Simulation summary

## AcGaSi (P-6m2, hexagonal)
r²SCAN results
crystal density: 7.35 g/cm³
cohesive energy: 4.38 eV per atom
electronic density of states at the Fermi level N(E_F): 0.267 per eV per atom

## ordered Cs1.25Rb0.75EuCl4 (Pmc21, orthorhombic)
r²SCAN+rVV10 results
crystal density: 3.37 g/cm³
ΔE vs. competing phases: 56 meV/atom
cohesive energy: 3.82 eV per atom